Computed values

| formula | symmetry | system | method | energy of the lowest unoccupied d state relative to the CBM (G0W0 on HSE06) [eV] |
|---|---|---|---|---|
| Fe3VO6 | R3 | start: HSE06 | spin-polarised G0W0 from HSE06 | 0.00 |
| CrSbO4 | Cmmm | - | spin-polarised G0W0 from HSE06 | 0.02 |
| MnB2O4 | I-4 | start: HSE06 | spin-polarised G0W0 from HSE06 | 0.64 |
| NiCrO3 | R-3 | start: HSE06 | spin-polarised G0W0 from HSE06 | 0.00 |